Simulation summary

Crystal & Space group & Functional & Result \\
\hline
Mo1 N2 V1 & P$\bar{3}$m1, No. 164 & SevenNet-l3i5 (machine-learned potential) & volume of the conventional unit cell 37.93 Å³; number of formula units Z 1; volume per atom 9.482 Å³ \\
A15 Mo$_3$Ga & - & PET-OMat-S (machine-learned potential) & volume of the conventional unit cell 121.9 Å³; number of formula units Z 2 \\
As2 Ba1 Sr1 & P$\bar{6}$2m, No. 189 & r2SCAN+rVV10 & volume of the conventional unit cell 397.8 Å³; number of formula units Z 3; volume per atom 33.15 Å³ \\
Pb2 S1 Se1 Sn1 Te1 & Cm, No. 8 & HSE06 & volume of the conventional unit cell (Z = 4) 719.5 Å³ \\